Calculated properties

PET-OMat-S+D3(BJ) (machine-learned potential) predicts that BaBiInS5Sr (Cmc2_1) has a bulk modulus B of 45 GPa. DFT-r2SCAN gives Zr5TaFe4 (P4/mmm) a PDOS(E_F) of zirconium 4d orbitals per eV per atom of Zr of 0.51, a PDOS(E_F) of tantalum 5d orbitals per eV per atom of Ta of 0.97 and a PDOS(E_F) of iron 3d orbitals per eV per atom of Fe of 0.56. DFT-HSE06 predicts that PtCuAl6 (P4/mmm) has a calculated band-gap energy of 0.0 eV. DFT-r2SCAN predicts that alpha-europium(III) molybdate has a m_e* (DOS) of 15 m_0, an effective DOS N_c (T = 300 K) of 1.4e+21 per cm³, an energy offset of the next same-spin conduction band of 0.00 eV, an energy distance to the bottom of the conduction band of opposite spin of 3.16 eV, a hole effective mass m_h* of 10 m_0 and a hole DOS effective mass of 7.3 m_0. PBEsol+DMFT predicts that Al6PtRh5 (Cmmm) has a maximum long-time d-shell magnetic moment in the paramagnetic phase of 0.071 μ_B, a maximum instantaneous local moment of a d shell of 1.121 μ_B and a quasiparticle mass enhancement factor m*/m_b of 1.067. SG4 predicts that CaScCuSe3 (P21/m) has a harmonic average of the effective mass of holes over crystal directions of 0.586 m_0. PBEsol+SOC predicts that B2 GaIr has a TCR at 300 K of 0.35 % per K, an electrical resistivity at 77 K of 2.6 μΩ-cm, a 300 K resistivity of a 8 nm line along the most conductive of the three axes of 39 μΩ-cm, a current-weighted average electron MFP ⟨ℓ⟩ at 300 K of 18 nm, a Drude relaxation time at 300 K of 17 fs and an electronic thermal conductivity LσT at 300 K (Wiedemann–Franz) of 59 W/mK. DFT-r2SCAN predicts that the (14-50) surface of Bi6WO12 (R-3) (ending in 2 Bi (out of Bi6WO4) over 2 O, 2 O, Bi4WO4 (out of Bi6WO4) and 2 O, from the bulk band edges) has a surface ionization energy of 4.8 eV.